1. NiAl in #12: r²SCAN unit cell volume 146.2 Å³, number of atoms in the cell 12
2. ScTi6Ta in P-6m2: PET-OMAD-S (machine-learned potential) unit cell volume 139.5 Å³, number of formula units Z 1, volume per atom 17.44 Å³
3. Li2MgTiO4 in I-4m2: rigid-ion Morse (force field) unit cell volume 148.8 Å³, number of formula units Z 2, volume per atom 9.298 Å³
4. CsScHgF6 in P312: GGA-PBEsol unit cell volume 186.5 Å³, number of atoms in the cell 9